* cesium tungsten phosphide (Cs6WP4) (P6_3mc): r2SCAN+rVV10 effective mass of electrons in the (001) plane 4.4 m0, effective mass of electrons along the crystallographic c axis 2.7 m0
* Fe2InBr6Cl2 (P1): r2SCAN+U+rVV10 effective electron mass in the a direction 3.3 m0
* NiS2O8 (C2/m): r2SCAN+U+rVV10 effective electron mass at 23° to the [101] direction 5.0 m0, effective electron mass at 15° to the [10−1] direction 18 m0, conduction-band effective mass along b 28 m0
* GaCuBrCl3 (P1): r2SCAN+rVV10 effective electron mass at 10° to the [110] direction 0.45 m0, me* (18° from c*) 0.52 m0, effective electron mass at 15° to the [1−10] direction 0.54 m0
* inverse spinel copper(II) gallate (Imma): DFT (r2SCAN) conduction-band effective mass along b 9.1 m0, effective electron mass in the a direction 15 m0
* AgNbS4 (P1): DFT (r2SCAN) effective electron mass at 16° to the [10−1] direction 1.5 m0, effective electron mass at 6° to the [1−11] direction 2.3 m0, effective electron mass at 18° to the [111] direction 3.5 m0
* K3LiNp2O6 (C2/m): DFT (r2SCAN) effective electron mass in the a direction 15 m0, conduction-band effective mass along b 37 m0
* MgFeTiO4 (P41): r2SCAN+U effective mass of electrons in the (001) plane 1.4 m0, effective mass of electrons along the crystallographic c axis 2.5 m0